r2SCAN+U run on Be2Cu3O5 (No. 115) finished: largest altermagnetic splitting = 0.89 eV, mean altermagnetic splitting = 0.140 eV, lead of the best altermagnetic order over the best other = 0.0 meV per magnetic atom
r2SCAN+U run on Co2O5P (No. 91) finished: largest altermagnetic splitting = 0.34 eV, mean altermagnetic splitting = 0.075 eV, lead of the best altermagnetic order over the best other = 80.8 meV per magnetic atom
r2SCAN+U run on AsCo2O5 (No. 15) finished: largest altermagnetic splitting = 0.32 eV, mean altermagnetic splitting = 0.066 eV, lead of the best altermagnetic order over the best other = 17.1 meV per magnetic atom
r2SCAN+U run on spinel Mn2O4Zn finished: largest altermagnetic splitting = 0.29 eV, mean altermagnetic splitting = 0.073 eV
r2SCAN+U run on GaO4V2 (No. 109) finished: largest altermagnetic splitting = 0.33 eV, mean altermagnetic splitting = 0.050 eV
r2SCAN+U run on LaMo2O6 (No. 7) finished: largest altermagnetic splitting = 0.06 eV, mean altermagnetic splitting = 0.011 eV, lead of the best altermagnetic order over the best other = 4.6 meV per magnetic atom